Within GGA-PBE, the NC–Si(NH)–O–Si–Cl surface dimer under −1% strain is found to have a strain and crowding energy of 1.25 eV per dimer. the −1%-strained HO–Si–NH–Si(NH)–F dimer structure was studied in GGA-PBE, where its strain and crowding energy equals 0.71 eV per dimer. the H₂N–Si–Si(O)–OCH₃ surface dimer was studied in GGA-PBE, where its strain and crowding energy equals 0.92 eV per dimer and its ionisation energy equals 3.78 eV. Within GGA-PBE, H–Si–NH–Si–F dimers at +1% strain is found to have a strain and crowding energy of -0.02 eV per dimer and an ionisation energy of 4.56 eV.